Calculated properties

cubic Al4SbAs3 (#215), electrons in the conduction band / r2SCAN + SOC / thermopower at 300 K for a doping level of 1e+18 cm⁻³: -297 μV K⁻¹ / thermopower at 300 K for a doping level of 1e+19 cm⁻³: -125 μV K⁻¹ / thermopower at 300 K for a doping level of 1e+20 cm⁻³: -36 μV K⁻¹
SrAl2S4 (Cccm), electrons / HSE06 + SOC / thermopower at 300 K for a doping level of 1e+18 cm⁻³: -517 μV K⁻¹ / thermopower at 300 K for a doping level of 1e+19 cm⁻³: -321 μV K⁻¹ / thermopower at 300 K for a doping level of 1e+20 cm⁻³: -149 μV K⁻¹ / thermopower at 300 K for a doping level of 1e+21 cm⁻³: -42 μV K⁻¹